First-principles data

Task: estimate the r²SCAN result for calcium hafnium platinum germanide (Ca2HfPt4Ge3) (P-4m2).
Answer: cell volume V 191.5 Å³, number of atoms in the cell 10 and volume per atom 19.15 Å³